DFT results

[r²SCAN] Zr-Pd-Cu compound Zr2Pd9Cu [P4/mmm, no. 123]: B0 = 177 GPa